Computed values

compound	space group	functional	result
antiperovskite Ni3ZnN	-	PET-OMAD, quasi-harmonic to first order (on a structure that the potential relaxed and DFT didn't)	orientationally averaged coefficient of linear thermal expansion α at 300 K from a machine-learned interatomic potential 10.7 ppm/K; linear thermal expansivity α averaged over 300–1000 K with a machine-learned force field 12.0 ppm/K; Grüneisen γ (300 K, ML potential) 1.89; a-axis CTE at 300 K (MLIP) 10.7 ppm/K; linear thermal expansion coefficient along the b axis at 300 K from a machine-learned potential 10.7 ppm/K; αc (300 K, MLIP) 10.7 ppm/K
orthorhombic TaIrSi	Pnma	a learned potential, quasi-harmonic to first order, on a structure that the potential relaxed and DFT didn't	orientationally averaged coefficient of linear thermal expansion α at 300 K from a machine-learned interatomic potential 6.0 ppm/K; linear thermal expansivity α averaged over 300–1000 K with a machine-learned force field 6.5 ppm/K; Grüneisen γ (300 K, ML potential) 1.92; constant-volume temperature derivative of pressure at 300 K from a machine-learned force field 4.84 MPa/K; a-axis CTE at 300 K (MLIP) 3.5 ppm/K; linear thermal expansion coefficient along the b axis at 300 K from a machine-learned potential 8.0 ppm/K
hexagonal Zr5Sb3P	P63/mcm	a learned potential, quasi-harmonic to first order, on a structure that the potential relaxed and DFT didn't	orientationally averaged coefficient of linear thermal expansion α at 300 K from a machine-learned interatomic potential 9.5 ppm/K; linear thermal expansivity α averaged over 300–1000 K with a machine-learned force field 9.8 ppm/K; Grüneisen γ (300 K, ML potential) 1.85; constant-volume temperature derivative of pressure at 300 K from a machine-learned force field 3.49 MPa/K; a-axis CTE at 300 K (MLIP) 6.8 ppm/K; linear thermal expansion coefficient along the b axis at 300 K from a machine-learned potential 6.8 ppm/K
orthorhombic CePdGe	Pnma	a learned potential, quasi-harmonic to first order, on a structure that the potential relaxed and DFT didn't	orientationally averaged coefficient of linear thermal expansion α at 300 K from a machine-learned interatomic potential 13.9 ppm/K; Grüneisen γ (300 K, ML potential) 2.02; constant-volume temperature derivative of pressure at 300 K from a machine-learned force field 3.93 MPa/K; a-axis CTE at 300 K (MLIP) 25.6 ppm/K; linear thermal expansion coefficient along the b axis at 300 K from a machine-learned potential 9.1 ppm/K; αc (300 K, MLIP) 6.9 ppm/K